r2SCAN run on Sc2Fe2Co15 (space group R-3m) finished: PDOS(E_F) of scandium 3d orbitals per eV per atom of Sc = 0.43, PDOS(E_F) of iron 3d orbitals per eV per atom of Fe = 0.48, PDOS(E_F) of cobalt 3d orbitals per eV per atom of Co = 0.62
r²SCAN+D3(BJ) run on C9H11ClN2O (space group P-1), under 1 GPa pressure finished: calculated E_g = 2.86 eV
r2SCAN run on AcPt2Pb (space group Pmma) finished: average QTAIM charge of Ac = 1.74 e, average QTAIM charge of Pt = -0.81 e, average QTAIM charge of Pb = -0.12 e
HSE06 run on Cs3KOs2O8 (space group P-3m1) finished: calculated E_g = 2.48 eV
r²SCAN + spin-orbit coupling run on zeta-V2O5 (space group C2/m), electrons finished: Seebeck coefficient at 900 K and a carrier concentration of 1e+18 cm⁻³ = -715 uV/K, Seebeck coefficient at 900 K and a carrier concentration of 1e+19 cm⁻³ = -517 uV/K, Seebeck coefficient at 900 K and a carrier concentration of 1e+20 cm⁻³ = -318 uV/K, Seebeck coefficient at 900 K and a carrier concentration of 1e+21 cm⁻³ = -120 uV/K
PET-OMAD-S (machine-learned potential) run on B19 VPt finished: lowest q = 0 optical phonon frequency ν_opt (minus sign if imaginary) = 97.13 cm⁻¹
r²SCAN with HSE06 band edges run on cristobalite-type BAsO4 (space group I-4), Fe on As's site (remark: further charges may be stable) finished: unpaired electron count at charge +2 = 1, unpaired electron count at charge +1 = 2, unpaired electron count at charge -1 = 4, unpaired electron count at charge -2 = 5, unpaired electron count at charge -4 = 5
r2SCAN run on ScVO4 (space group P2/c) finished: mean on-site force constant Φ_ii of Sc = 193 N/m, mean on-site force constant Φ_ii of V = 530 N/m, mean on-site force constant Φ_ii of O = 233 N/m